Simulation summary

Calculations on holes in the valence band of indium(I) iodide (Cmcm, no. 63) with r2SCAN with spin–orbit coupling yield a thermoelectric power at 600 K and a carrier density of 1e+18 cm⁻³ of 525 μV K⁻¹, a thermoelectric power at 600 K and a carrier density of 1e+19 cm⁻³ of 330 μV K⁻¹, a thermoelectric power at 600 K and a carrier density of 1e+20 cm⁻³ of 160 μV K⁻¹ and a thermoelectric power at 600 K and a carrier density of 1e+21 cm⁻³ of 50 μV K⁻¹.
With r2SCAN with spin–orbit coupling, we obtain for electrons in NH4NaPO3F·H2O (Pc) a thermoelectric power at 600 K and a carrier density of 1e+18 cm⁻³ of -500 μV K⁻¹, a thermoelectric power at 600 K and a carrier density of 1e+19 cm⁻³ of -304 μV K⁻¹ and a thermoelectric power at 600 K and a carrier density of 1e+20 cm⁻³ of -128 μV K⁻¹.
Calculations on electrons in the conduction band of AgGaTeSe (Cc, no. 9) with HSE06 with spin–orbit coupling yield a thermoelectric power at 600 K and a carrier density of 1e+18 cm⁻³ of -306 μV K⁻¹, a thermoelectric power at 600 K and a carrier density of 1e+19 cm⁻³ of -133 μV K⁻¹ and a thermoelectric power at 600 K and a carrier density of 1e+20 cm⁻³ of -42 μV K⁻¹.
Calculations on holes in the valence band of boron disulfide (P2_1/c, no. 14) with r2SCAN with spin–orbit coupling yield a thermoelectric power at 600 K and a carrier density of 1e+18 cm⁻³ of 749 μV K⁻¹, a thermoelectric power at 600 K and a carrier density of 1e+19 cm⁻³ of 551 μV K⁻¹, a thermoelectric power at 600 K and a carrier density of 1e+20 cm⁻³ of 353 μV K⁻¹ and a thermoelectric power at 600 K and a carrier density of 1e+21 cm⁻³ of 155 μV K⁻¹.